Computed values

Compound	Space group	Method	Computed minimum direct band gap [eV]
strontium gallium tantalate	I4/m, no. 87	HSE	5.70